Simulation summary

Compound & Symmetry & Functional & Self-consistent anisotropy constant K in r2SCAN [MJ/m³] & Self-consistent anisotropy energy per magnetic atom in r2SCAN [meV] \\
\hline
Co3 Fe1 & No. 123 & r2SCAN with spin-orbit coupling, self-consistent & -0.71 & -0.049 \\